Calculated properties

cubic Ba$_{2}$CoO$_{6}$Ru (space group Fm$\bar{3}$m)
functional: PBEsol+SOC
average DOS within approximately ±0.2 eV of the Fermi level: 0.874 states/eV per atom
highest spin moment of any atom: 2.692 Bohr magnetons
maximum absolute site-resolved orbital moment m$_{orb}$: 0.132 Bohr magnetons